- Ba4Cd4SiGe3 (I4mm): HSE cell volume V 697.7 Å³, number of formula units Z 2
- GeSi$_{11}$ (R3, rhombohedral): GFN1-xTB (tight binding) cell volume V (hexagonal axes, Z = 3) 799.9 Å³, volume per atom 22.22 Å³
- Fe2Co3Ni3 (P4mm): PET-OMat-S (machine-learned potential) cell volume V 88.02 Å³, number of formula units Z 1
- IrCuBa$_{2}$N$_{2}$ (Pmmm, orthorhombic): r²SCAN cell volume V (Z = 1) 120.8 Å³
- PbZr$_{6}$Ba (Cmcm, orthorhombic): GGA-PBEsol cell volume V 837.4 Å³, number of atoms in the cell 32
- Bi$_{2}$Ca$_{2}$O$_{7}$ (Imma, orthorhombic): r²SCAN cell volume V (44 atoms) 621.7 Å³
- trirutile magnesium antimonate: MACE-MPA-0 (machine-learned potential) cell volume V 207.8 Å³, number of atoms in the cell 18, volume per atom 11.54 Å³
- copper(III) oxide (Fdd2, orthorhombic): GGA-PBEsol cell volume V (Z = 8) 389.8 Å³
- Rb$_{2}$TeBr$_{4}$I$_{2}$ (C2/m, monoclinic): r²SCAN cell volume V (18 atoms) 707.8 Å³
- nitronium hexafluoroantimonate (Cmmm, orthorhombic): rev-vdW-DF2 cell volume V (20 atoms) 281.2 Å³, volume per atom 14.06 Å³
- AgScSe$_{2}$ (P3m1, trigonal): GGA-PBEsol cell volume V (4 atoms) 91.74 Å³
- Ti3CN2 (P-3m1): MACE-MPA-0 (machine-learned potential) cell volume V (Z = 1) 58.53 Å³
- Au$_{2}$PdMg$_{8}$ (Immm, orthorhombic): GGA-PBEsol cell volume V 415.4 Å³, number of atoms in the cell 22
- silicon diselenide (Ibam, orthorhombic): r²SCAN+D3(BJ) (remark: doubtful: it relaxed to a cell whose proportions differ from the given one's by over 8%) cell volume V (12 atoms) 335.6 Å³
- In$_{2}$PAs (P3m1, trigonal): PET-OMat-S (machine-learned potential) cell volume V 336.4 Å³, number of formula units Z 3
- ScZnTlSe$_{3}$ (P6$_{3}$mc, hexagonal): HSE cell volume V 305.3 Å³, number of atoms in the cell 12
- Nb$_{4}$SeS (Imma, orthorhombic): r²SCAN+D3(BJ) cell volume V (24 atoms) 431.3 Å³, volume per atom 17.97 Å³
- CrTiC$_{2}$ (R3m, rhombohedral): LDA cell volume V (hexagonal axes, Z = 3) 106.2 Å³
- SnHf$_{2}$SiO$_{8}$ (I$\bar{4}$m2, tetragonal): LDA cell volume V 278.0 Å³, number of formula units Z 2, volume per atom 11.58 Å³
- CsAuF4 (P4/mmm): GGA-PBEsol cell volume V 117.0 Å³, number of atoms in the cell 6
- tetragonal tungsten monoboride: BEEF-vdW cell volume V (16 atoms) 168.0 Å³
- NbAl (I41/amd): PET-MAD-S 1.6 (machine-learned potential) cell volume V (Z = 4) 133.8 Å³, volume per atom 16.73 Å³
- CdTa$_{4}$C$_{2}$ (P6$_{3}$/mmc, hexagonal): r²SCAN cell volume V (Z = 2) 206.8 Å³
- ZnSe (I4/m): vdW-DF3-opt2 cell volume V (16 atoms) 433.2 Å³